First-principles data

ZnPd$_2$Zr (Fm$\bar{3}$m)
functional: r2SCAN
energy above the convex hull: 35 meV atom⁻¹
atomization energy per atom: 4.51 eV atom⁻¹
density of states at the Fermi level: 0.57 per eV per atom
bare electronic specific heat coefficient γ: 5.40 mJ/(mol K²)
density: 9.41 g cm⁻³

CoFeSrSi$_2$ (I$\bar{4}$m2)
functional: PBEsol+DMFT
Sommerfeld constant: 9.130 mJ/(mol K²)

IrTi (Cmmm)
functional: r2SCAN
energy above the convex hull: 0.0 meV atom⁻¹
atomization energy per atom: 6.86 eV atom⁻¹
density of states at the Fermi level: 0.65 per eV per atom
bare electronic specific heat coefficient γ: 3.04 mJ/(mol K²)
density: 13.43 g cm⁻³
formation energy with SOC: -0.951 eV atom⁻¹

Pt$_2$Cr (Cm), using the CrIr$_2$ cell parameters
functional: PBEsol+DMFT
Sommerfeld constant: 14.727 mJ/(mol K²)

FeTiGe (I4/mmm)
functional: r2SCAN
energy above the convex hull: 11 meV atom⁻¹
atomization energy per atom: 4.91 eV atom⁻¹
density of states at the Fermi level: 0.55 per eV per atom
bare electronic specific heat coefficient γ: 3.87 mJ/(mol K²)
density: 6.72 g cm⁻³

Mg2Mn(PO4)2 (P21/c)
functional: harmonic phonons (r2SCAN+U, with PBEsol+U's Born charges)
vibrational entropy at 298 K (r2SCAN+U): 205 J/(mol K)
harmonic lattice specific heat at T = 298 K at the r²SCAN+U level: 213 J/(mol K)
r2SCAN+U frequency of the lowest cell-doubling zone-boundary phonon (imaginary modes listed as negative): 54 cm-1
r2SCAN+U top-to-bottom frequency ratio of the first phonon gap (1 if gapless): 1.09
highest zone-centre mode frequency from r²SCAN+U, neglecting LO–TO splitting: 1130 cm-1
largest imaginary phonon frequency (r2SCAN+U, reported as negative, 0 if none): 0 cm-1

AgMg2GaSe4 (I-42m)
functional: r2SCAN+rVV10
phonon entropy S$_{ph}$(50 K): 48.0 J/(mol K)
phonon entropy S$_{ph}$(100 K): 114.4 J/(mol K)
phonon entropy S$_{ph}$(200 K): 220.0 J/(mol K)
phonon entropy S$_{ph}$(298 K): 292.0 J/(mol K)
phonon entropy S$_{ph}$(600 K): 426.4 J/(mol K)
phonon entropy S$_{ph}$(1000 K): 527.2 J/(mol K)

NiCo$_3$Pt (R3m), uniaxially strained by +1.5% along [010]
functional: PBEsol+DMFT
Sommerfeld constant: 73.75 mJ/(mol K²)

Ga$_3$RhIr$_2$Mg$_3$ (P$\bar{6}$2m)
functional: PBEsol+DMFT
Sommerfeld constant: 8.892 mJ/(mol K²)

CuNi$_2$ (I4$_1$/amd), (001) slab, film 5.2 angstroms in thickness
functional: PBEsol+DMFT
Sommerfeld constant: 82.80 mJ/(mol K²)

YbAgCs$_2$Br$_6$ (Fm$\bar{3}$m)
functional: r2SCAN+rVV10
energy above the convex hull: 0.0 meV atom⁻¹
atomization energy per atom: 3.31 eV atom⁻¹
density of states at the Fermi level: 0.27 per eV per atom
bare electronic specific heat coefficient γ: 6.3 mJ/(mol K²)
density: 5.02 g cm⁻³
formation energy with SOC: -1.732 eV atom⁻¹

Rh2Co (C2/m), +0.75% uniaxial strain along [010]
functional: PBEsol+DMFT
Sommerfeld constant: 28.827 mJ/(mol K²)